r2SCAN meta-GGA run on rhombohedral In2Pd2Mg3 in R-3m finished: unit-cell volume (hexagonal axes) = 402.6 Å³, number of atoms in the cell = 21, volume per atom = 19.17 Å³
DFT-LDA run on HfIr7 in Fm-3m finished: unit cell volume = 455.5 Å³, number of formula units Z = 4
DFT (PBEsol) run on fluorite-type LaH2 in Fm-3m finished: cell volume (12 atoms) = 174.8 Å³
HSE06 hybrid DFT run on hexagonal CuLaS2 in P6_3/mmc finished: unit cell volume (8 atoms) = 237.1 Å³
r2SCAN meta-GGA run on tetragonal BiCa2F in P4/nmm finished: cell volume V (8 atoms) = 193.7 Å³
r2SCAN meta-GGA run on tetragonal Al2Ir2Fe2ZrHf in P-4m2 finished: unit cell volume = 117.1 Å³, number of formula units Z = 1
SevenNet-0 (machine-learned potential) run on orthorhombic Ta2Nb2CN2 in Imm2 finished: volume of the conventional unit cell = 172.6 Å³, number of atoms in the cell = 14, volume per atom = 12.33 Å³
r2SCAN+rVV10 run on triclinic AuHg2CsCl8 in P-1 finished: unit cell volume (Z = 1) = 365.4 Å³
DFT (PBEsol) run on trigonal PbSi2C2Sn in P3m1 finished: unit cell volume (Z = 1) = 104.1 Å³
r2SCAN+rVV10 run on monoclinic AlMn3MoAs4 in Cm finished: cell volume V = 2566 Å³, number of formula units Z = 16
r2SCAN meta-GGA run on rhombohedral ZnLuPO in R-3m finished: volume of the unit cell (hexagonal axes) = 377.5 Å³, number of formula units Z = 6
SevenNet-0 (machine-learned potential) run on Y2CuS4 in I4/mmm finished: unit cell volume (Z = 2) = 285.3 Å³
DFT-LDA run on monoclinic C2I4O2Pt2 in C2/c (remark: doubtful: it relaxed to a cell whose proportions differ from the given one's by over 8%) finished: unit cell volume (Z = 4) = 953.6 Å³
DFT (PBEsol) run on monoclinic Ir7CoZn4 in C2 finished: unit-cell volume = 324.8 Å³, number of atoms in the cell = 24
DFT (PBEsol) run on EuCa2Ga4 in Immm finished: volume of the conventional unit cell = 327.2 Å³, number of formula units Z = 2, volume per atom = 23.37 Å³
DFT (PBEsol) run on IrCuAl2 in P4/mmm finished: cell volume V (4 atoms) = 52.59 Å³